Simulation summary

When Cs2Pt (space group P63/mmc) is calculated with GGA-PBE, the magnetic moment per formula unit is 0.00 μB. When NaPdRbSb2 (space group Cmcm, #63) is calculated with r2SCAN+rVV10, the magnetic moment is 0.00 μB per formula unit. When CdMgO2 (space group R-3m, #166) is calculated with HSE06, the net magnetic moment is 0.00 μB per formula unit. When BO2Tl (space group P2_1, #4) is calculated with r2SCAN+rVV10, the magnetic moment per formula unit is 0.00 μB. We ran r²SCAN on Al7Ga9O24 (space group R3, #146) and found that its total magnetic moment per formula unit is 0.00 μB. When Na2BiRuO6 (space group R-3) is calculated with r²SCAN, the net magnetic moment is 0.00 μB per formula unit. We ran GGA-PBE on Fe2NiB3 (space group Cmcm) (remark: another spin order may be lower) and found that its net moment per formula unit is 1.41 μB. We ran r2SCAN+U+rVV10 on Cl8Ge2RbV (space group P-1, #2) and found that its magnetic moment is 2.00 μB per formula unit. When VMoCr2 (space group P4/mmm) is calculated with r²SCAN, the net magnetic moment per formula unit is 0.6 μB. We ran r²SCAN on Rb4Ta3SbO12 (space group Pm) and found that its magnetic moment is 0.00 μB/formula unit. When Cu3Se2TaTe2 (space group Cmm2, #35) is calculated with r²SCAN, the magnetic moment is 0.00 μB per formula unit. We ran r²SCAN on NiPt (space group P1) and found that its total spin moment is 1.23 μB per formula unit.